First-principles data

K2PmSmSe4 in P2/m; r2SCAN+rVV10; hole effective mass along the b axis 0.54 m_0; effective hole mass parallel to a 0.54 m_0; effective hole mass along the ab-plane normal 2.7 m_0